According to linear response in r²SCAN, K2AcNb2O7 [I4/mmm, No. 139] has an electron-phonon coupling constant λ (r2SCAN) of 0.33. At the linear response in r²SCAN level, Sc2ZrS4 [Cmmm, No. 65] shows an electron-phonon coupling constant λ (r2SCAN) of 0.59.